Compound & Space group & Case & Method & Remark & Result \\
\hline
antiperovskite AlLu$_{3}$C & - & - & DFT-LDA & - & electronic density of states near the Fermi level (within about 0.2 eV) 0.256 states/eV per atom \\
Ga7Al3 & C2/m & (110) surface, 15.3 Å film & HSE & - & electronic density of states near the Fermi level (within about 0.2 eV) 0.355 states/eV per atom \\
In$_{2}$AuAg$_{3}$La$_{2}$Mg$_{2}$ & C2, monoclinic & - & HSE & doubtful & electronic density of states near the Fermi level (within about 0.2 eV) 0.496 states/eV per atom \\
TiSn2Se6 & C2/m & -3% biaxial strain in the (001) plane & rVV10 & - & electronic density of states near the Fermi level (within about 0.2 eV) 0.374 states/eV per atom; strain energy 11.23 meV per atom; direction-averaged in-plane stress σ$_{ip}$ (positive for tension) -2.260 GPa \\
GaNiPtCo & P4/nmm, tetragonal & - & DFT-LDA & - & electronic density of states near the Fermi level (within about 0.2 eV) 1.047 states/eV per atom; spin polarisation of the electronic states near the Fermi level -58.17 %; highest spin moment of any atom 1.047 Bohr magnetons \\
Al$_{5}$NiCo$_{2}$ & I4mm, tetragonal & - & GGA-PBEsol & - & electronic density of states near the Fermi level (within about 0.2 eV) 0.549 states/eV per atom; Voigt–Reuss–Hill shear modulus 49.37 GPa; E$_{Hill}$ 133.1 GPa; elastic tensor component C$_{11}$ 266.1 GPa; elastic tensor component C$_{12}$ 59.20 GPa; elastic tensor component C$_{13}$ 142.0 GPa \\
MoVGe$_{4}$ & Cmmm, orthorhombic & - & LAK & - & electronic density of states near the Fermi level (within about 0.2 eV) 0.392 states/eV per atom \\
Mn2FeSi & P4/mmm & - & DFT-LDA & - & electronic density of states near the Fermi level (within about 0.2 eV) 0.976 states/eV per atom; ⟨v$_{F}$⟩ 2.665 10⁵ m/s; spin polarisation of the electronic states near the Fermi level -8.45 %; highest spin moment of any atom 1.921 Bohr magnetons \\
SnAuCu$_{4}$ & C2, monoclinic & - & DFT-LDA & - & electronic density of states near the Fermi level (within about 0.2 eV) 0.269 states/eV per atom \\
Ti$_{2}$S & P6$_{3}$/mmc, hexagonal & in the Hf$_{2}$S lattice & r2SCAN+SOC & - & electronic density of states near the Fermi level (within about 0.2 eV) 0.924 states/eV per atom \\
AlWTiHf$_{2}$N$_{5}$ & Imm2 & uniaxially strained by +2% along [010], zero transverse strain & WC & - & electronic density of states near the Fermi level (within about 0.2 eV) 0.376 states/eV per atom \\
Al$_{2}$Fe$_{5}$V & R$\bar{3}$m, rhombohedral & - & BEEF-vdW & doubtful & electronic density of states near the Fermi level (within about 0.2 eV) 0.596 states/eV per atom; spin polarisation of the electronic states near the Fermi level 35.00 %; highest spin moment of any atom 2.368 Bohr magnetons \\
Ag$_{2}$PdSc$_{3}$ & P4/mmm, tetragonal & - & r²SCAN & - & electronic density of states near the Fermi level (within about 0.2 eV) 0.718 states/eV per atom \\
Hf3SSe2Te3 & P3m1 & - & HSE06+D3(BJ) & - & electronic density of states near the Fermi level (within about 0.2 eV) 0.131 states/eV per atom \\
MoV$_{4}$ & R$\bar{3}$m, rhombohedral & - & vdW-DF2 & - & electronic density of states near the Fermi level (within about 0.2 eV) 1.408 states/eV per atom \\
AlFe$_{2}$Si & P4/mmm, tetragonal & ε$_{biax}$ = -2.4% in the (100) plane & SCAN & - & electronic density of states near the Fermi level (within about 0.2 eV) 0.718 states/eV per atom; ⟨v$_{F}$⟩ 3.068 10⁵ m/s; strain energy 23.34 meV per atom; direction-averaged in-plane stress σ$_{ip}$ (positive for tension) -14.99 GPa \\